Calculated properties

monoclinic Mg2GaPN4 (Pc), temperature: 300 | DFT-r2SCAN | lattice thermal conductivity in its best direction at 300 K by the Boltzmann equation in r2SCAN: 43.65 W/(m K) | mean lattice thermal conductivity with one isotope of each element at 300 K by the Boltzmann equation in r2SCAN: 42.05 W/(m K) | share of the heat-carrying phonons' scattering that is by four-phonon collisions at 300 K by the Boltzmann equation in r2SCAN: 1.8 % | free path beyond which half of the heat is carried at 300 K by the Boltzmann equation in r2SCAN: 214.9 nm | lattice thermal conductivity along a at 300 K by the Boltzmann equation in r2SCAN: 41.15 W/(m K) | lattice thermal conductivity along b at 300 K by the Boltzmann equation in r2SCAN: 37.95 W/(m K)
CuInTeS (I212121) | r2SCAN+rVV10 | lattice thermal conductivity in its best direction at 300 K by the Boltzmann equation in r2SCAN: 6.07 W/(m K)
monoclinic AgCuTiTe3 (C2/m) | DFT-r2SCAN | lattice thermal conductivity in its best direction at 300 K by the Boltzmann equation in r2SCAN: 1.95 W/(m K)
monoclinic AgGa3As2Se2 (C2), temperature: 300 | DFT-r2SCAN | lattice thermal conductivity in its best direction at 300 K by the Boltzmann equation in r2SCAN: 5.13 W/(m K) | mean lattice thermal conductivity with one isotope of each element at 300 K by the Boltzmann equation in r2SCAN: 4.57 W/(m K) | share of the heat-carrying phonons' scattering that is by four-phonon collisions at 300 K by the Boltzmann equation in r2SCAN: 13.0 % | free path beyond which half of the heat is carried at 300 K by the Boltzmann equation in r2SCAN: 115.0 nm | lattice thermal conductivity along a at 300 K by the Boltzmann equation in r2SCAN: 4.02 W/(m K) | lattice thermal conductivity along b at 300 K by the Boltzmann equation in r2SCAN: 4.47 W/(m K)
Hg2Zn2Te3S (C2) | r2SCAN+rVV10 | lattice thermal conductivity in its best direction at 300 K by the Boltzmann equation in r2SCAN: 0.80 W/(m K)
cubic CaIn2O4 (Fd-3m) | DFT-r2SCAN | lattice thermal conductivity in its best direction at 300 K by the Boltzmann equation in r2SCAN: 14.69 W/(m K)
rhombohedral Sr3Sc4O9 (R3) | DFT-r2SCAN | lattice thermal conductivity in its best direction at 300 K by the Boltzmann equation in r2SCAN: 2.54 W/(m K)
cubic In3GaP4 (P-43m) | DFT-r2SCAN | lattice thermal conductivity in its best direction at 300 K by the Boltzmann equation in r2SCAN: 49.12 W/(m K)
orthorhombic CuPt2O3 (Cccm), temperature: 300 | r2SCAN+rVV10 (remark: without scattering by spins) | lattice thermal conductivity in its best direction at 300 K by the Boltzmann equation in r2SCAN: 59.47 W/(m K) | mean lattice thermal conductivity with one isotope of each element at 300 K by the Boltzmann equation in r2SCAN: 51.79 W/(m K) | lattice thermal conductivity along a at 300 K by the Boltzmann equation in r2SCAN: 36.97 W/(m K) | lattice thermal conductivity along b at 300 K by the Boltzmann equation in r2SCAN: 56.16 W/(m K) | lattice thermal conductivity along c at 300 K by the Boltzmann equation in r2SCAN: 59.47 W/(m K)
perovskite LaLuO3 | DFT-r2SCAN | lattice thermal conductivity in its best direction at 300 K by the Boltzmann equation in r2SCAN: 2.82 W/(m K)
ScSbTe3 (R3m), temperature: 300 | r2SCAN+rVV10 | lattice thermal conductivity in its best direction at 300 K by the Boltzmann equation in r2SCAN: 3.58 W/(m K) | mean lattice thermal conductivity with one isotope of each element at 300 K by the Boltzmann equation in r2SCAN: 2.83 W/(m K) | share of the heat-carrying phonons' scattering that is by four-phonon collisions at 300 K by the Boltzmann equation in r2SCAN: 7.9 % | free path beyond which half of the heat is carried at 300 K by the Boltzmann equation in r2SCAN: 28.9 nm | lattice thermal conductivity along a at 300 K by the Boltzmann equation in r2SCAN: 3.58 W/(m K) | lattice thermal conductivity along b at 300 K by the Boltzmann equation in r2SCAN: 3.58 W/(m K)
rhombohedral Cu3Au3Ta2Te8 (R3m), temperature: 300 | DFT-r2SCAN | lattice thermal conductivity in its best direction at 300 K by the Boltzmann equation in r2SCAN: 1.84 W/(m K) | mean lattice thermal conductivity with one isotope of each element at 300 K by the Boltzmann equation in r2SCAN: 1.84 W/(m K) | share of the heat-carrying phonons' scattering that is by four-phonon collisions at 300 K by the Boltzmann equation in r2SCAN: 10.5 % | free path beyond which half of the heat is carried at 300 K by the Boltzmann equation in r2SCAN: 95.4 nm | lattice thermal conductivity along a at 300 K by the Boltzmann equation in r2SCAN: 1.84 W/(m K) | lattice thermal conductivity along b at 300 K by the Boltzmann equation in r2SCAN: 1.84 W/(m K)